Simulation summary

- Ca(SCN)2·4H2O (space group P3_221): HSE06 calculated direct band gap 5.66 eV, calculated band gap with SOC 5.66 eV
- Ag5SbS4 (space group C2/m), -2% uniaxial strain along [100]: r2SCAN longest center-to-vertex distance in the S coordination polyhedron 2.938 Å, ⟨ε_⊥⟩ 0.954 %
- NbRh2Cu (space group Fm-3m): optB86b-vdW formation energy per atom -0.34 eV atom⁻¹
- In2Al2AsBi3 (space group P-4m2): LDA formation energy per atom -0.02 eV atom⁻¹
- ScTiAl6 (space group P4/mmm), silicon incorporated on the aluminum sublattice (next to 8 Al, 2 Sc and 2 Ti), 1 in 24: r2SCAN substitution energy E_sub 0.49 eV
- Nb9O21(AsO4) (space group C2): r2SCAN 4d orbital population per Nb atom (occupied states) 2.5, centroid of the occupied Nb 4d PDOS (E_VBM = 0) -3.64 eV, 4s orbital population per As atom (occupied states) 0.5, centroid of the occupied As 4s PDOS (E_VBM = 0) -8.59 eV, 4p orbital population per As atom (occupied states) 1.1, centroid of the occupied As 4p PDOS (E_VBM = 0) -4.93 eV
- HfPt5Al (space group P4/mmm): r2SCAN average atomic basin volume of hafnium from Bader analysis 11.3 Å³, average atomic basin volume of platinum from Bader analysis 19.4 Å³, average atomic basin volume of aluminum from Bader analysis 4.4 Å³
- Cd3(BO3)2 (space group Pnnm), at 600 K: r2SCAN wavenumber below which modes carry 50% of the heat in a polycrystal with 100 nm grains 60 cm-1, wavenumber below which modes carry 90% of the heat in a polycrystal with 100 nm grains 270 cm-1
- Mo6IrCu (space group Pm-3), neutral iridium vacancy, 32-atom cell: r2SCAN+SOC density of states within about 0.4 eV of the Fermi energy 0.885 states/eV per atom
- SrSn4(PO4)6 (space group R-3): r2SCAN bulk modulus B 70 GPa
- Sb4Se3S3 (space group Pmc2_1), holes: HSE06+SOC Seebeck coefficient at 600 K and a carrier concentration of 1e+18 cm⁻³ 681 μV/K, Seebeck coefficient at 600 K and a carrier concentration of 1e+19 cm⁻³ 483 μV/K, Seebeck coefficient at 600 K and a carrier concentration of 1e+20 cm⁻³ 286 μV/K, Seebeck coefficient at 600 K and a carrier concentration of 1e+21 cm⁻³ 101 μV/K
- CuBSeS (space group Cc), selenium antisite on the boron site: HSE06 charge-state transition level (-2/-3) referenced to the VBM 2.32 eV, charge-state transition level (-2/-3) under the CBM 0.06 eV
- C12N2Br2F8 (space group P21/c): r2SCAN+rVV10 shifted to the HSE06 gap calculated optical absorption onset relative to E_g 0.09 eV, direct-transition absorption onset at α = 10 × 10⁴ cm⁻¹ 3.08 eV, α_dir(589 nm) 0.00 per μm, ideal solar cell efficiency η (thickness L = 0.5 μm, direct absorption) 5.0 %
- Y8CoAu2 (space group C2/m): r2SCAN logarithmic volume derivative of the magnetic moment 1.02, bulk modulus −V(∂P/∂V) 55.8 GPa
- SrIrGaAl3 (space group Pmma): r2SCAN bare Drude plasma energy 3.97 eV, lowest bare plasma energy over all polarisations 3.11 eV, lowest bulk plasmon energy 14.32 eV, solar absorptivity of the opaque material 49 %, luminous transmittance T_lum for a 10 nm thin film 16 %, bandwidth of hyperbolic dispersion 0.00 eV
- La2Ir4GaSn3 (space group P-4m2): r2SCAN interband contribution to ε_2 at 3 eV 12, interband contribution to ε_2 at 5 eV 8.5
- NiAs-type niobium monosulfide: r2SCAN (remark: has imaginary modes) softest phonon mode frequency (negative if unstable) -95 cm-1, phonon cut-off frequency ν_max 390 cm-1
- ZrOTe (space group P4/nmm): HSE06+SOC thermopower S (undoped, a direction, 600 K) 430 μV/K, thermopower S (undoped, a direction, 900 K) 322 μV/K, Seebeck coefficient S_c of the undoped material at 600 K 234 μV/K, Seebeck coefficient S_c of the undoped material at 900 K 223 μV/K
- CuInSeS (space group Cc): r2SCAN average phonon frequency 162 cm-1, Debye characteristic temperature from the first moment of the phonon spectrum 311 K, maximum phonon gap 52 cm-1, energy of zero-point lattice vibrations 30.2 meV per atom, constant-volume specific heat capacity at 298 K 0.323 kJ/(kg K)
- Ag3NpCl8 (space group R-3m): r2SCAN+rVV10 g(E_F) 0.69 per eV per atom
- ZrMn3Rh4 (space group Im-3m): r2SCAN saturation magnetization 1.34 T, spin polarization ratio at the Fermi level 52 %
- HfGe4Bi5 (space group P1): r2SCAN+rVV10 atomic volume 28.4 Å^3/atom
- Ba2Cu3O5 (space group Cmmm), at 600 K: r2SCAN κ_lat (a axis) 3.5 W/(m·K), κ_lat (b axis) 2.6 W/(m·K), κ_lat (c axis) 1.5 W/(m·K)
- BaSr2Sc2O6 (space group I4/mmm), holes: HSE06+SOC Seebeck coefficient at 600 K and a carrier concentration of 1e+18 cm⁻³ 685 μV/K, Seebeck coefficient at 600 K and a carrier concentration of 1e+19 cm⁻³ 488 μV/K, Seebeck coefficient at 600 K and a carrier concentration of 1e+20 cm⁻³ 294 μV/K, Seebeck coefficient at 600 K and a carrier concentration of 1e+21 cm⁻³ 126 μV/K